Calculated properties

| Crystal | Space group | Functional | Remark | Result |
|---|---|---|---|---|
| InGaO3 | C2/c, #15 | r2SCAN | - | magnetic moment 0.00 μB per formula unit |
| Ga4Ge3O12 | P-1, #2 | r2SCAN+rVV10 | - | net moment 0.00 μB per formula unit |
| Cu2ZnGeTe4 | I-42m, #121 | r2SCAN | - | magnetic moment 0.00 μB per formula unit |
| O2H4SeBr2 | P1, #1 | r2SCAN+D4 | - | net moment 0.00 μB per formula unit |
| Mg2Al2Se5 | P-3m1, #164 | r2SCAN+rVV10 | - | total magnetic moment per formula unit 0.00 μB |
| Sr2Mn2Ni5F18 | P-1, #2 | r2SCAN | another spin order may be lower | total magnetic moment per formula unit 4.00 μB |
| Al2Ge | Imma | r2SCAN | - | magnetic moment 0.00 μB per formula unit |
| VZrS4 | I-4 | r2SCAN | another spin order may be lower | net moment 1.00 μB per formula unit |